DFT results

compound & symmetry & theory & result \\
\hline
CuW & R$\bar{3}$m & PET-OMat-S (machine-learned potential) & unit-cell volume (hexagonal axes) 86.47 Å³; number of formula units Z 3 \\
NiY$_6$I$_{10}$ & P$\bar{1}$ & PET-OMat-S (machine-learned potential) & unit-cell volume 654.4 Å³; number of atoms in the cell 17 \\
BiAgO$_2$ & C2/m & r²SCAN & unit-cell volume 295.5 Å³; number of formula units Z 4; volume per atom 18.47 Å³ \\
Ti2MoSi2N6 & P-3m1 & r²SCAN & unit-cell volume 114.5 Å³; number of formula units Z 1 \\
alpha-quartz SiO$_2$ & - & PET-OMat-S+D3(BJ) (machine-learned potential) & unit-cell volume 113.8 Å³; number of formula units Z 3 \\
Li2V6O13 & C2/m & r²SCAN & unit-cell volume (42 atoms) 460.7 Å³ \\
IrHfBa$_2$O$_6$ & P6$_3$/mmc & r²SCAN & unit-cell volume (80 atoms) 1152 Å³; volume per atom 14.40 Å³ \\
TaCsSe$_3$ & P6$_3$mc & r²SCAN+rVV10 & unit-cell volume (Z = 2) 301.4 Å³; volume per atom 30.14 Å³ \\
Al$_4$As$_3$Sb & R3m & PBEsol & unit-cell volume (hexagonal axes) 585.3 Å³; number of formula units Z 3 \\
Zr2RhIr3Zn2 & Pn-3m & r²SCAN & unit-cell volume (Z = 2) 249.3 Å³; volume per atom 15.58 Å³ \\
tetragonal SnSrO$_3$ & I4/mcm & SevenNet-0+D3(BJ) (machine-learned potential) & unit-cell volume 269.8 Å³; number of formula units Z 4 \\
C15 Co$_2$Hf & Fd$\bar{3}$m & PBE & unit-cell volume 326.4 Å³; number of formula units Z 8 \\
CuPd$_2$Ti & I4/mmm & r²SCAN & unit-cell volume (Z = 2) 112.5 Å³; volume per atom 14.06 Å³ \\
CuAu & Pm$\bar{3}$m & r²SCAN & unit-cell volume (Z = 1) 29.05 Å³; volume per atom 14.52 Å³ \\
In2AlP2N & P3m1 & r²SCAN & unit-cell volume 122.0 Å³; number of atoms in the cell 6; volume per atom 20.33 Å³ \\
Al$_6$Cu$_2$IrPt & P3m1 & GAM & unit-cell volume (10 atoms) 155.3 Å³; volume per atom 15.53 Å³ \\